compound	symmetry	case	functional	remark	result
WC-type tantalum nitride	-	dilute solid solution of rhodium	DFT (r2SCAN)	it replaces Ta; with a chemical potential of -1.59 eV for the replaced atom	enthalpy of solution from the pure element 2.51 eV
C14 Laves phase Mg2Cu3Si	-	dilute solid solution of phosphorus	DFT (r2SCAN)	it replaces Si; with a chemical potential of -0.85 eV for the replaced atom	enthalpy of solution from the pure element -1.00 eV
nickel bismuthide (NiBi)	Cmcm, No. 63	dilute solid solution of aluminum	DFT (r2SCAN)	it replaces Bi; with a chemical potential of 0.0 eV for the replaced atom	enthalpy of solution from the pure element -0.41 eV
W	Im-3m	dilute Sn solute	DFT (r2SCAN)	it replaces W	enthalpy of solution from the pure element 1.79 eV; enthalpy of solution at saturation 1.79 eV; volume difference relative to the pure host 3.5 Å³ per solute atom; E_bind of the solute with its most strongly bound neighboring vacancy 0.87 eV
omega-phase zirconium	-	dilute solid solution of magnesium	DFT (r2SCAN)	it replaces Zr	enthalpy of solution from the pure element 0.20 eV; enthalpy of solution at saturation 0.25 eV; volume difference relative to the pure host -4.6 Å³ per solute atom
Ta3AlC2	P63/mmc	dilute Cu solute	DFT (r2SCAN)	it replaces Al; with a chemical potential of -0.37 eV for the replaced atom	enthalpy of solution from the pure element 0.82 eV